| Formula | Symmetry | Functional | Remark | Result |
|---|---|---|---|---|
| Si3GeS8 | I-42m, No. 121 | MACE-MPA-0+D3(BJ) (machine-learned potential) | - | cell volume V 499.5 Å³; number of formula units Z 2; volume per atom 20.81 Å³ |
| Nb3Al | P4/mmm | r2SCAN | - | conventional cell volume (4 atoms) 69.65 Å³ |
| Sn5Cu6 | C2/c, No. 15 | r2SCAN | - | cell volume V 777.0 Å³; number of formula units Z 4 |
| In4CdAs4S | R3m, No. 160 | r2SCAN | - | unit cell volume (hexagonal axes, Z = 3) 839.1 Å³ |
| SnHf2 | I4/mcm, No. 140 | HSE12s | - | unit-cell volume (Z = 4) 266.6 Å³ |
| SiC | P63/mmc, No. 194 | SevenNet-l3i5 (machine-learned potential) | - | unit cell volume (4 atoms) 34.17 Å³ |
| CoNi3Ge2Si2 | Pm | PBEsol | - | volume of the unit cell 101.0 Å³; number of atoms in the cell 8 |
| Y5Pd3 | P63/mcm | r2SCAN | - | unit cell volume (Z = 2) 390.2 Å³; volume per atom 24.39 Å³ |
| SbAsTe3 | P1, No. 1 | r2SCAN+rVV10 | - | unit cell volume (Z = 1) 162.3 Å³; volume per atom 32.47 Å³ |
| Mo3Co | Cmmm | EAM (force field) | doubtful: it relaxed to a cell whose proportions differ from the given one's by over 8% | unit-cell volume 118.7 Å³; number of atoms in the cell 8 |
| Rb6H2I3Br | C2/m, No. 12 | r2SCAN+rVV10 | - | unit cell volume (24 atoms) 958.8 Å³; volume per atom 39.95 Å³ |
| MgVSi2O6 | C2/c | r2SCAN | - | unit cell volume 411.2 Å³; number of formula units Z 4 |
| MoWTe2Se2 | P-6m2, No. 187 | r2SCAN+rVV10 | - | volume of the unit cell 138.2 Å³; number of formula units Z 1 |
| C4H10Cl3N2O2U | P-1, No. 2 | r2SCAN+rVV10 | - | unit cell volume (Z = 2) 554.4 Å³ |
| PbCsI2Cl | P4/mmm, No. 123 | PBE+D3(BJ) | - | unit-cell volume (5 atoms) 225.6 Å³ |
| stannite GaZn2CuS4 | - | r2SCAN | - | unit cell volume 305.4 Å³; number of formula units Z 2 |
| Mg17PdAl11 | Cm | r2SCAN | - | volume of the conventional unit cell 1125 Å³; number of atoms in the cell 58 |
| Hg2Mg2S3Te | R3m, No. 160 | PBEsol | - | unit cell volume (hexagonal axes) 634.9 Å³; number of formula units Z 3; volume per atom 26.45 Å³ |
| FeRuAg2O8 | I-4 | PBEsol | - | conventional cell volume (24 atoms) 284.9 Å³ |
| FeCoPt | Cmcm | r2SCAN | - | unit-cell volume 154.4 Å³; number of formula units Z 4; volume per atom 12.87 Å³ |
| PbInTlCaCl6 | R3, No. 146 | PET-OMat-S (machine-learned potential) | - | unit cell volume (hexagonal axes, Z = 3) 993.1 Å³ |
| Zn3NiBa3 | C2/m, No. 12 | r2SCAN | - | cell volume (Z = 4) 839.4 Å³ |
| Mg4SSeTe2 | Pmm2, No. 25 | PBEsol | doubtful | cell volume V 228.1 Å³; number of formula units Z 1 |
| PdGe | P63/mmc, No. 194 | PBE | - | volume of the unit cell 69.09 Å³; number of formula units Z 2 |
| CdZr2C | P63/mmc, No. 194 | HSE06 | - | cell volume V 146.7 Å³; number of atoms in the cell 8; volume per atom 18.34 Å³ |
| Hf3As2S3 | P-62m | PET-OMAD-S (machine-learned potential) | - | unit cell volume (8 atoms) 158.7 Å³; volume per atom 19.84 Å³ |
| V2NiBeSi2 | P-4m2 | r2SCAN+rVV10 | - | volume of the conventional unit cell 69.30 Å³; number of formula units Z 1 |
| InCoIrHf | F-43m, No. 216 | PBEsol | - | unit cell volume 253.2 Å³; number of atoms in the cell 16 |
| Mo5Zr2Ta | I4/mmm, No. 139 | rMS-RPBEl | - | cell volume 275.4 Å³; number of formula units Z 2 |
| AlGaInN3 | Imm2, No. 44 | RPBE | - | unit-cell volume 129.8 Å³; number of formula units Z 2 |
| TiSb4 | Cmmm, No. 65 | r2SCAN | - | cell volume (Z = 2) 267.3 Å³ |
| rutile IrO2 | - | PBEsol | - | volume of the conventional unit cell (6 atoms) 62.88 Å³ |